First-principles data

compound  symmetry  system  observed  theory  remark  result
rhombohedral LiCa<sub>3</sub>SbO<sub>6</sub>  R-3c, #167  -  -  DFT (r2SCAN)  -  optical dielectric constant 3.41; ε<sub>ion</sub> 12.1; refr. index 1.85; optical anisotropy Δn 0.016; normal-incidence reflectance below the band gap 0.089; electronic dipole polarizability 14.7 Å³ per formula unit
TiV5Pd2  P-4m2  -  -  DFT (r2SCAN)  -  Ti 3d electron count per atom (filled states) 3.0; occupied Ti 3d band center relative to the Fermi level -1.67 eV; V 3d electron count per atom (filled states) 3.9; occupied V 3d band center relative to the Fermi level -1.51 eV; Pd 4d electron count per atom (filled states) 9.1; occupied Pd 4d band center relative to the Fermi level -4.35 eV
tetragonal Tm<sub>2</sub>CdGe<sub>2</sub>  P4/mbm, #127  -  -  DFT (r2SCAN)  -  Tm-5d N(E<sub>F</sub>) per eV per Tm atom 0.46; Cd-4d N(E<sub>F</sub>) per eV per Cd atom 0.013; Ge-4s N(E<sub>F</sub>) per eV per Ge atom 0.004; Ge-4p N(E<sub>F</sub>) per eV per Ge atom 0.14
rock-salt ThC  Fm-3m  -  -  DFT (r2SCAN)  -  V/N 19.3 Å^3/atom
cubic Ag<sub>7</sub>Al  Fm-3m, #225  Ge substitutional on Al, 1 in 4  -  DFT (r2SCAN)  -  cell length a 8.174 Å; average distance from the impurity site to the 12 nearest atoms 2.916 Å; ΔV/V (per-atom volumes) 0.388 %
KPt4O8  C2/m  -  -  hybrid DFT (HSE06)  -  calculated band gap 2.14 eV
K2Li2HfSe4  C2/m  neutral K vacancy, 27-atom cell  -  DFT (LDA)  -  calculated largest spacing between adjacent energy levels near the Fermi level 1.064 eV; calculated gap between the highest occupied and lowest unoccupied levels 0.000 eV
Ca2NiCu3Ge4  P-4m2  -  -  DFT (r2SCAN)  -  EFG V<sub>zz</sub> (Ca) 0.76 ×10²¹ V/m²; EFG asymmetry parameter η at the Ca site 0.35; unsigned quadrupole coupling constant (QCC) of Ca 0.754 MHz; highest ν<sub>NQR</sub>(Ca) 0.159 MHz; EFG V<sub>zz</sub> (Ni) 0.21 ×10²¹ V/m²; EFG asymmetry parameter η at the Ni site 0.00
trigonal GeSiSe<sub>3</sub>  P-31m, #162  at 600 K  -  r²SCAN+rVV10  -  third-order anharmonic force in classically sampled thermal configurations as a percent of the harmonic force 25; percentage share of four-phonon interactions in the scattering of heat-conducting phonons 12; off-diagonal contribution to lattice thermal conductivity in percent 15
tetragonal ordered Mg<sub>0.25</sub>Cd<sub>0.75</sub>S  P-4m2, #115  -  -  WC  doubtful: it includes the strain energy of another functional's geometry  ΔH<sub>f</sub> -0.83 eV per atom
hexagonal YAgZn  P-6m2, #187  on the lattice of YAgAl  -  DFT (r2SCAN)  -  (ρλ)_c 11.01 10⁻¹⁶ Ω m²
rhombohedral WV<sub>2</sub>S<sub>6</sub>  R-3, #148  -  -  vdW-DF  -  lowest ω<sub>opt</sub>(Γ) (< 0 if imaginary) -57.01 1/cm
hexagonal SiP  P6<sub>3</sub>/mmc, #194  -  SiP (Cmc21): formation enthalpy = -62 kJ/mol (298 K, relative to white phosphorus)  HSE06+D3  -  ΔH<sub>f</sub> -0.15 eV per atom
Sr3Mn2O7  I4/mmm  -  -  r²SCAN+U  -  ratio of bulk to shear moduli (K/G) 1.58; longitudinal acoustic velocity 7.10 km/s; S-wave velocity V<sub>S</sub> 4.15 km/s; average acoustic velocity 4.61 km/s; Debye temperature T<sub>D</sub> 598 K; glass limit of κ<sub>lat</sub> 1.6 W/m·K
rhombohedral Sn<sub>3</sub>Te<sub>2</sub>Se  R32, #155  -  -  r²SCAN+SOC  -  DOS near E<sub>F</sub> (about ±0.2 eV) 0.320 states/eV per atom
LaPt4In  F-43m  (111) surface, ending in half a plane of In over Pt  -  DFT (r2SCAN)  -  work function φ 3.93 eV
cubic Zr<sub>2</sub>Co<sub>6</sub>B  Fm-3m, #225  neutral B vacancy, 36-atom cell, from the pure elements  -  DFT (r2SCAN)  -  E<sub>f</sub> 2.18 eV
monoclinic Sb<sub>3</sub>AsTe<sub>6</sub>(2 0 -5) surface  P2<sub>1</sub>/m, #11  -  -  r²SCAN+D4  may be polar  E<sub>surf</sub> 0.18 J m⁻²
Nb2WMn  P4/mmm  -  -  DFT (r2SCAN)  -  real permittivity ε′ at 633 nm -6.4; optical dielectric constant (imaginary part, 633 nm) 29
tetragonal Ag<sub>2</sub>MgSiSe<sub>4</sub>  I-4, #82  neutral Ag vacancy, Ag-rich  -  r²SCAN+rVV10  -  E<sub>f</sub> 0.75 eV
La2Y3S4  C2/m  -  -  DFT (r2SCAN)  -  compression modulus 75 GPa
MgNiGa4  Cmcm  -  -  DFT (r2SCAN)  -  compression modulus 86 GPa
tetragonal AgZn<sub>2</sub>GaSe<sub>4</sub>  I-42m, #121  Ag vacancy  -  r²SCAN with HSE06 band edges  -  acceptor ionization energy (0/-) 0.06 eV; (0/-) thermodynamic transition level below the conduction band edge 1.77 eV
hexagonal Sr<sub>6</sub>RhBi<sub>2</sub>  P-62m, #189  -  -  r²SCAN+rVV10  -  EFG V<sub>zz</sub> (Bi) -0.86 ×10²¹ V/m²; EFG asymmetry parameter η at the Bi site 0.00; unsigned quadrupole coupling constant (QCC) of Bi 8.81 MHz; highest ν<sub>NQR</sub>(Bi) 1.47 MHz
monoclinic Cu<sub>2</sub>SiSe<sub>3</sub>  Cc, #9  -  -  DFT (r2SCAN)  -  V/N 20.7 Å^3/atom
tetragonal Ga<sub>2</sub>AlBAs<sub>4</sub>  P-42m, #111  -  -  PET-OMAD-S (machine-learned potential)  -  Voigt–Reuss–Hill shear modulus 41.72 GPa; VRH Young's modulus 105.6 GPa; c<sub>11</sub> 117.6 GPa; c<sub>12</sub> 55.94 GPa; c<sub>13</sub> 54.89 GPa; c<sub>33</sub> 110.7 GPa
trigonal In<sub>6</sub>N<sub>5</sub>As  P31m, #157  neutral In vacancy (site 3 of 3), 36-atom cell, from the pure elements  -  hybrid DFT (HSE06)  doubtful: it includes the strain energy of another functional's geometry  E<sub>f</sub> 3.93 eV
trigonal HgO  P3<sub>2</sub>21, #154  conduction electrons  -  PBEsol on HSE06 bands + SOC  -  drift mobility at 300 K 15 cm² V⁻¹ s⁻¹; μ<sub>w</sub> (300 K) 36 cm² V⁻¹ s⁻¹; diffusion coefficient D at 300 K 0.39 cm²/s; momentum scattering time (300 K) 9.3 fs; acoustic phonon contribution to resistivity (to the nearest 5%) 5; conductivity mass (300 K) 1.1 mₑ
ZrCoSi  P4/nmm  (100) surface, 9.3 Å film  -  hybrid DFT (HSE06)  -  work function φ 3.81 eV
rhombohedral MnCr<sub>2</sub>SnO<sub>6</sub>  R3, #146  -  -  r²SCAN+U  -  Mn root mean square displacement (1D RMSD) at 0 K 0.042 Å; Cr root mean square displacement (1D RMSD) at 0 K 0.035 Å; Sn root mean square displacement (1D RMSD) at 0 K 0.030 Å; O root mean square displacement (1D RMSD) at 0 K 0.051 Å
Sc5Pd4Ag  P4/mmm  -  -  DFT (r2SCAN)  -  (ρλ)_max (worst transport axis) 10.7 ×10⁻¹⁶ Ω m²
orthorhombic BaMn<sub>2</sub>O<sub>4</sub>(O<sub>2</sub>)<sub>2</sub>  Fddd, #70  -  -  DFT (r2SCAN)  -  Ba root mean square displacement (1D RMSD) at 298 K 0.114 Å; Mn root mean square displacement (1D RMSD) at 298 K 0.093 Å; O root mean square displacement (1D RMSD) at 298 K 0.118 Å